At the r2SCAN meta-GGA level, Pt5CuZn4 in P4/mmm shows a real relative permittivity (n² − k²) at 633 nm of -5.0 and an ε2 at 633 nm of 16.
According to HSE06 with spin-orbit coupling where it matters, at 300 K, Bi3O4Cl in C2/c has a m*_DOS,e (HSE06) of 0.47 m₀.
At the r²SCAN+rVV10 level, I41/amd YSi2(001) on F-43m ScNiBi(100) (remark: this method failed a lab check: work of separation) shows a separation work of 2.14 J m⁻².
According to r2SCAN meta-GGA, ordered Pt3Ga0.5Al0.5 in P4/mmm has an abs(CQ) for Al of 0.497 MHz and a highest ν_NQR(Al) of 0.149 MHz.
At the r2SCAN meta-GGA level, SrNiZnGa in R3m shows a plasma energy of 5.02 eV, an rms band velocity at the Fermi level of 6.67 ×10⁵ m/s, an electrical resistivity times electron MFP of 14.1 ×10⁻¹⁶ Ω m², a minimum plasma frequency of 2.63 eV, a largest intraband plasma frequency of 5.86 eV and a product of resistivity and electron mean free path along the most favourable axis of 10.8 ×10⁻¹⁶ Ω m².
At the r2SCAN meta-GGA level, Ba2PdGa10 in I4/mmm shows a L* value of 80, an a* of -1, a yellowness (b*) of -1 and a CIELAB chroma C* of 1.
According to r2SCAN meta-GGA, Ba3YB24 in P4/mmm (remark: metallic, and in good metals electrons carry most of the heat) has a ratio of bulk modulus to shear modulus of 1.27, a compressional wave velocity of 8.80 km s⁻¹, a transverse sound velocity of 5.46 km s⁻¹, a Debye velocity of 6.01 km s⁻¹, a T_Debye of 812 K and an amorphous limit of the lattice thermal conductivity of 2.3 W/mK.
At the r2SCAN meta-GGA level, LaNiZn2Al in Imm2 shows a volume-normalized absorption cross section of a small nanosphere in water (400–700 nm) of 20 μm²/μm³ and a volume-normalized absorption cross section of a small nanosphere in water (700–1350 nm) of 5.3 μm²/μm³.
In experiments on PbZrO3 (Pbam), the electronic permittivity is 4.8 and the refractive index is 2.16 (at 589 nm, least principal value). According to HSE06 hybrid DFT, PbZrO3 in R-3 has an electronic contribution to the dielectric constant of 4.54, a refractive index (RI) of 2.13, an optical anisotropy Δn of 0.103, a reflectivity below the band gap of 0.131 and an αe of 10.6 Å³ per formula unit.
At the r2SCAN meta-GGA level, a neutral tantalum-site vacancy in BaTa4O6 in P4/mmm (Wyckoff position 2h (0.5, 0.5, 0.26), in the Ta-rich limit) shows an energy of formation with atoms fixed at their unrelaxed positions of 4.25 eV and a net moment change of 0.0 μ_B.
At the r2SCAN meta-GGA level, a neutral gallium-site vacancy in YNiGa4 in Cmcm (4c position, (x, y, z) = (0, 0.57, 0.25), gallium-rich environment) shows an E_f of 0.92 eV.
At the PBEsol + SOC level, BaZn2Sn2 in P4/nmm shows a λep of 0.43, a Σλ_ν/λ for the three lowest phonon branches (ν = 1–3) of 25 %, a critical temperature for superconductivity of 0.23 K, a Tc (anisotropic) of 0.32 K, a superconducting transition temperature from the McMillan formula of 0.29 K and an Allen-Dynes superconducting critical temperature of 0.29 K.